DFT results

a learned potential, harmonic, on a structure that the potential relaxed and DFT didn't gives RuBeGa2 [I4/mmm, no. 139] a lowest optical phonon at Γ (negative if imaginary) by a learned potential of 159 cm⁻¹, a highest phonon at Γ without the LO shift by a learned potential of 338 cm⁻¹, a lowest phonon among the waves that double the cell (negative if imaginary) by a learned potential of -152 cm⁻¹, a most imaginary phonon (negative, or 0 if there is none) by a learned potential of -152 cm⁻¹ and a top of the phonon spectrum by a learned potential of 353 cm⁻¹.
r²SCAN+rVV10 predicts that NaI [Fm-3m, no. 225] has a bulk modulus of 19 GPa. In the lab, NaI (Fm-3m) shows a bulk modulus of 14.86 GPa (rock salt, single crystal, 295 K, isothermal, converted from adiabatic, ultrasonic pulse).
WC gives Sr2TiSnO6 [P4/mmm, no. 123] (at 8 GPa) a volume of 12.2 Å³/atom.
r2SCAN gives Ta2V3Fe [P6_3/mmc, no. 194] a largest atomic moment of 1.63 μB, a magnetisation of 0.12 T, a size of the spin polarisation at Fermi level of 33 % and a lead of parallel spins over the best other order of 24 meV per magnetic atom.
HSE06 predicts that B1 BaS (+2.4% biaxial strain in the (001) plane, other dimensions held) has a theoretical band gap of 3.16 eV. Experiment gives unstrained BaS (NaCl structure, Fm-3m) a band gap of 3.81 eV (2 K, indirect, X-Gamma).
r2SCAN gives KAsF6 [R-3, no. 148] a density of 3.43 g/cm³ and a cohesive energy of 3.77 eV/atom.
PBEsol gives Mo (at 7.5 GPa) an electron-phonon coupling constant λ of 0.420 and an electrons' mean free path at 300 K of 13.38 nm. Experimentally, Mo (bcc, Im-3m) at ambient pressure has an electron–phonon coupling constant of 0.41 (by McMillan's formula, from McMillan equation with mu* = 0.13).
r2SCAN gives ZrRu3B [Pm-3m, no. 221] a formation energy of -0.50 eV/atom.
LDA predicts that CoAl3 [P4/mmm, no. 123] (+2.4% biaxial strain in the (001) plane, other dimensions held) has a theoretical band gap of 0.00 eV.
PBEsol predicts that Zr2H3 [Ia-3d, no. 230] has a volume of 10.1 Å³/atom.
r2SCAN predicts that Fe3GaN [R-3m, no. 166] has a largest atomic moment of 2.22 μB, a magnetisation of 0.00 T, a size of the spin polarisation at Fermi level of 0.0 % and a lead of parallel spins over the best other order of -14 meV per magnetic atom.
PBEsol predicts that ordered CdS0.5Te0.5 [P-4m2, no. 115] has an elastic constant C13 of 43.58 GPa, an elastic constant C33 of 60.21 GPa, an elastic constant C44 of 19.44 GPa, a Poisson's ratio (Hill average) of 0.365, a longitudinal speed of sound in a polycrystal of 3.581 km/s and a transverse speed of sound in a polycrystal of 1.653 km/s.
r2SCAN predicts that HfRu9 [Pmma, no. 51] has a magnetic moment of 0.00 μB/atom.
r2SCAN gives SbPO4 [Fddd, no. 70] a magnetic moment of 0.00 μB/atom.
r2SCAN predicts that Ca2Pd4GeAs [Pmn2_1, no. 31] has a magnetic moment of 0.00 μB/atom.
r2SCAN predicts that NiAs [P6_3/mmc, no. 194] (on the lattice of NiSb) has a density of states within about 0.2 eV of the Fermi level of 0.716 states/eV per atom, a mean Fermi velocity of 4.869 10⁵ m/s, a spin polarisation near the Fermi level of -5.87 % and a largest spin moment on one atom of 0.089 μB.